At the DFT-r2SCAN level, cubic zirconium oxide shows a unit cell volume of 132.0 Å³ and a number of atoms in the cell of 12.